| compound | symmetry | method | result |
|---|---|---|---|
| Sr4LaMn5O15 | P-1, triclinic | r2SCAN+U | unit cell volume (Z = 1) 280.0 Å³ |
| ScInTe3 | P21/m | DFT-r2SCAN | conventional cell volume (Z = 2) 347.0 Å³ |
| tetragonal K2SnCl6 | P4/mnc | MACE-MPA-0+D3(BJ) (machine-learned potential) | cell volume (18 atoms) 492.7 Å³; volume per atom 27.37 Å³ |
| TiGeO4 | Cmmm, orthorhombic | PBE+U | cell volume 126.1 Å³; number of formula units Z 2; volume per atom 10.51 Å³ |
| MnTi2N3 | I4/mmm | DFT-r2SCAN | unit cell volume (Z = 6) 340.2 Å³ |
| HfPd2In | P4/mmm | SCAN | unit-cell volume 69.33 Å³; number of atoms in the cell 4; volume per atom 17.33 Å³ |
| NpPO4 | P2_1/c, monoclinic | r2SCAN+U | unit cell volume 301.7 Å³; number of atoms in the cell 24 |
| MnIrB | Amm2 | DFT-r2SCAN | cell volume (Z = 14) 482.6 Å³; volume per atom 11.49 Å³ |